Computed values

Compound, Space group, Case, Functional, Remark, Result, experimental value
trigonal Cs8Ag3, No. 164, -, r2SCAN meta-GGA, -, V/N 89 Å^3/atom, -
tetragonal La10Se19, No. 86, "F_{Se}, Wyckoff position 2a at (0.25, 0.25, 0.25), chemical potentials most favourable to the defect", r2SCAN+rVV10 with HSE06 band edges, further charges may be stable, "defect formation energy ΔH_D,q (q = +1, E_F = E_V) 0.40 eV; defect formation energy ΔH_D,q (q = -1, E_F = E_V) 2.50 eV", -
Ca3Mg7Zn4, C2/m, -, r2SCAN meta-GGA, -, density of states at the Fermi energy 0.58 per eV per atom, -
monoclinic Na3BP2, No. 14, P_{i}, r2SCAN with HSE06 band edges, -, "zero-phonon line for electron capture in charge state 0 1.39 eV; d_FC (electron capture, initial charge state 0) 0.45 eV; average phonon energy ⟨ħω⟩ for electron trapping at a defect of charge 0 44 meV; lower limit on the Huang–Rhys factor for electron capture by a center of charge 0 10.3; classical barrier for nonradiative electron capture in the 0 charge state 0.49 eV; PL peak position for radiative electron capture by the 0 charge state 0.94 eV", -
Ti4CSb2, -, "slab model of the (001) surface, ~14 Å thick, indexed on the ordered crystal's axes", GGA-PBEsol, -, a-axis length 4.106 angstrom; ⟨d_NN⟩ 2.281 angstrom; out-of-plane distance between the outermost atoms 11.38 angstrom, -
tetragonal ZrIr3Ga2, No. 123, at p = 5 GPa, r2SCAN+SOC, -, density of states within about 0.2 eV of the Fermi energy 0.300 states/eV per atom, -
tetragonal Mn2Zr2CGe2 (100), No. 139, d_slab = 9.5 Å, r2SCAN meta-GGA, -, net spin moment 0.9 Bohr magnetons per atom, -
LaRuZnB2, I-4m2, -, HSE12s, -, lowest Γ-point phonon frequency excluding acoustic modes (imaginary reported as negative) 92.02 cm^-1, -
monoclinic Sc3MgRh, No. 12, -, r2SCAN meta-GGA, -, E_form -0.4 eV per atom, -
monoclinic PdAsO4, No. 15, -, r2SCAN meta-GGA, -, largest sphere-integrated spin magnetisation 0.45 Bohr magnetons; min E(other magnetic orders) − min E(altermagnetic orders) -2.5 meV per magnetic atom, -
Th2PON, P3m1, -, r2SCAN meta-GGA, -, F_vib including zero-point energy at 50 K 47 meV atom⁻¹; F_vib including zero-point energy at 100 K 44 meV atom⁻¹; F_vib including zero-point energy at 200 K 31 meV atom⁻¹; F_vib including zero-point energy at 298 K 8 meV atom⁻¹; F_vib including zero-point energy at 600 K -102 meV atom⁻¹; F_vib including zero-point energy at 1000 K -305 meV atom⁻¹, -
marcasite-type CuSe2 (010) on cubic BaTe (100), -, -, r2SCAN+rVV10, -, shortest interfacial contact distance 3.27 angstrom; interfacial dipole shift 0.787 eV, -
tetragonal Cs2NbI4F2, No. 139, -, r2SCAN+rVV10, -, separation of the two highest valence bands in the VBM spin channel 0.74 eV, -
titanium dioxide(B), No. 12, -, HSE06 hybrid DFT, -, calculated bandgap 4.4 eV, "band gap 3.0 eV (TiO2 (B), n-type)"
orthorhombic FeRh3, No. 65, -, r2SCAN meta-GGA, -, avg. Bader vol. (Fe) 10.3 Å3; avg. Bader vol. (Rh) 14.5 Å3, -
orthorhombic ScCd7, No. 63, -, r2SCAN meta-GGA, -, avg. Bader vol. (Sc) 13.4 Å3; avg. Bader vol. (Cd) 22.6 Å3, -